First-principles data

compound	symmetry	system	theory	result
Al$_{4}$CuMo	I4/mmm, #139	lattice fixed to that of TiCuAl$_{4}$	r2SCAN	nearest-neighbor distance averaged over all atoms 2.634 Å; Mo-site bond length averaged over the 10 nearest neighbours 2.654 Å
CaAuC2	Amm2, #38	in the unit cell of CaNiC2	r2SCAN	nearest-neighbor distance averaged over all atoms 1.793 Å; Au-site bond length averaged over the 4 nearest neighbours 1.979 Å
RuRb$_{2}$Cl$_{5}$Br (100) surface	I4mm, #107	film thickness 7.0 Å	r2SCAN	nearest-neighbor distance averaged over all atoms 2.587 Å; film thickness measured between the outermost atomic centers 6.715 Å; minimum nearest-neighbour distance 2.309 Å
BaCuAs	P-6m2	on the lattice of BaPdAs	r2SCAN	nearest-neighbor distance averaged over all atoms 2.834 Å; Cu-site bond length averaged over the 3 nearest neighbours 2.515 Å
SnCo$_{2}$Ti	Fm$\bar{3}$m, #225	lattice fixed to that of HfCo$_{2}$Sn	r2SCAN	nearest-neighbor distance averaged over all atoms 2.694 Å; Ti-site bond length averaged over the 8 nearest neighbours 2.694 Å
YAu2In	-	(11-20) film, about 9 Å thick (on the ordered crystal's own axes), with Cu for the outermost Au	PBEsol	nearest-neighbor distance averaged over all atoms 2.755 Å; thickness t measured between outermost atomic centres 7.469 Å; shortest interatomic distance between a substituted site and the remainder of the film 2.662 Å
BiKSSe (11$\bar{2}$0) surface	R3m, #160	film thickness 4.2 Å	HSE06	nearest-neighbor distance averaged over all atoms 2.698 Å; film thickness measured between the outermost atomic centers 2.325 Å; minimum nearest-neighbour distance 2.513 Å
InSe	C2/m	-4.5% uniaxial strain along [001], other dimensions held	HSE06+D3	nearest-neighbor distance averaged over all atoms 2.656 Å; shortest bond length from Se to its first coordination sphere 2.656 Å; largest Se–ligand distance in the first coordination shell 2.665 Å
Mo$_{2}$ZrO$_{8}$	C2/m, #12	+1.6% [001] uniaxial strain, lateral dimensions fixed	r2SCAN+D3(BJ)	nearest-neighbor distance averaged over all atoms 1.790 Å; shortest bond length from O to its first coordination sphere 1.717 Å; largest O–ligand distance in the first coordination shell 1.795 Å
B$_{2}$NP	P$\bar{4}$m2, #115	under biaxial strain of +3% in the (110) plane, other dimensions fixed	r2SCAN	nearest-neighbor distance averaged over all atoms 1.787 Å; shortest bond length from B to its first coordination sphere 1.710 Å; largest B–ligand distance in the first coordination shell 1.921 Å
NiPuC$_{2}$ (010) surface	Amm2, #38	film thickness 4.5 Å	PBEsol	nearest-neighbor distance averaged over all atoms 1.752 Å; film thickness measured between the outermost atomic centers 3.136 Å; minimum nearest-neighbour distance 1.380 Å
argyrodite Li$_{6}$PO$_{5}$Br	-	lattice fixed to that of Li$_{6}$PO$_{5}$Cl	r2SCAN	nearest-neighbor distance averaged over all atoms 1.847 Å; Br-site bond length averaged over the 12 nearest neighbours 2.905 Å
Zr$_{3}$Cd$_{2}$O$_{8}$	C2/m, #12	under biaxial strain of +1.5% in the (010) plane, other dimensions fixed	HSE06	nearest-neighbor distance averaged over all atoms 2.111 Å; shortest bond length from O to its first coordination sphere 2.056 Å; largest O–ligand distance in the first coordination shell 2.420 Å
Al$_{3}$CuPd$_{2}$La$_{3}$ (10$\bar{1}$0) surface	P$\bar{6}$2m, #189	film thickness 12.5 Å	r2SCAN	nearest-neighbor distance averaged over all atoms 2.780 Å; film thickness measured between the outermost atomic centers 11.42 Å; minimum nearest-neighbour distance 2.617 Å
HfNI	P4/nmm, #129	lattice fixed to that of UNI	rev-vdW-DF2	nearest-neighbor distance averaged over all atoms 2.564 Å; Hf-site bond length averaged over the 4 nearest neighbours 2.142 Å
Pd$_{2}$W	Immm, #71	lattice fixed to that of NbPd$_{2}$	r2SCAN	nearest-neighbor distance averaged over all atoms 2.770 Å; W-site bond length averaged over the 12 nearest neighbours 2.801 Å
HgF$_{2}$	Pnma, #62	+3% [100] uniaxial strain, lateral dimensions fixed	HSE06	nearest-neighbor distance averaged over all atoms 2.283 Å; shortest bond length from F to its first coordination sphere 2.260 Å; largest F–ligand distance in the first coordination shell 2.510 Å
Nb3W4Mo4	C2/m	(110) surface, 8.9 Å film	r2SCAN	nearest-neighbor distance averaged over all atoms 2.642 Å; film thickness measured between the outermost atomic centers 8.178 Å; minimum nearest-neighbour distance 2.512 Å
PtCa$_{2}$	R$\bar{3}$m, #166	lattice fixed to that of Ba$_{2}$Pt	PBEsol	nearest-neighbor distance averaged over all atoms 2.919 Å; Ca-site bond length averaged over the 3 nearest neighbours 2.919 Å
Zn3BiI3	Pm	on the lattice of Zn3SbI3	r2SCAN	nearest-neighbor distance averaged over all atoms 2.648 Å; Bi-site bond length averaged over the 4 nearest neighbours 2.604 Å
AlPt$_{2}$Hf$_{2}$Sb (110) surface	I$\bar{4}$2d, #122	film thickness 6.6 Å	r2SCAN	nearest-neighbor distance averaged over all atoms 2.602 Å; film thickness measured between the outermost atomic centers 4.832 Å; minimum nearest-neighbour distance 2.521 Å
AgPO3	R-3	on the lattice of AgVO3	r2SCAN	nearest-neighbor distance averaged over all atoms 1.915 Å; P-site bond length averaged over the 3 nearest neighbours 1.799 Å
CrVO4-type PVO$_{4}$	Cmcm, #63	up-up-down-down magnetic structure	PBEsol	nearest-neighbor distance averaged over all atoms 1.607 Å
La3Ir2PtSn3	P-62m	(10-10) surface, 6.5 Å film	r2SCAN	nearest-neighbor distance averaged over all atoms 2.811 Å; film thickness measured between the outermost atomic centers 5.232 Å; minimum nearest-neighbour distance 2.673 Å